When ReN₃ (space group Pmmn) is calculated with r2SCAN, the unit cell volume (Z = 2) is 85.44 Å³.
When ReCoOs₂ (space group Cmcm) is calculated with r2SCAN, the unit cell volume is 210.7 Å³ and the number of atoms in the cell is 16.
When BaTaO₃ (space group P4/mmm) is calculated with r²SCAN+D3(BJ)-ATM, the unit cell volume is 68.12 Å³, the number of atoms in the cell is 5 and the volume per atom is 13.62 Å³.
We ran SOGGA on LaRhAs (space group I4₁md) and found that its unit cell volume (Z = 4) is 253.7 Å³.
We ran r2SCAN on FrAg2CuTeS (space group Cm) and found that its unit cell volume is 418.5 Å³ and its number of atoms in the cell is 12.
We ran r2SCAN on Hf₃AlN₂ (space group Immm) and found that its unit cell volume is 177.0 Å³, its number of atoms in the cell is 12 and its volume per atom is 14.75 Å³.
When MgHg₃SeTe₃ (space group R3m) is calculated with PBEsol, the unit cell volume (hexagonal axes) is 778.9 Å³, the number of formula units Z is 3 and the volume per atom is 32.45 Å³.
We ran r2SCAN on GaAl₂As₃ (space group P3m1) and found that its unit cell volume (Z = 1) is 137.1 Å³.
We ran MACE-MPA-0+D3(BJ) (machine-learned potential) on Mg2CdZn3O6 (space group Cm) and found that its unit cell volume (Z = 2) is 304.6 Å³ and its volume per atom is 12.69 Å³.
When Co₂HfSnO₆ (space group Ibca) is calculated with r²SCAN+U+rVV10, the unit cell volume (Z = 8) is 928.0 Å³.
We ran PET-OMat-S (machine-learned potential) on vanadium dioxide (VO₂) (space group Cmcm) and found that its unit cell volume is 302.7 Å³, its number of formula units Z is 8 and its volume per atom is 12.61 Å³.
When Au₅Ag (space group P6̄m2) is calculated with PET-OMAD-S (machine-learned potential), the unit cell volume (6 atoms) is 101.4 Å³ and the volume per atom is 16.90 Å³.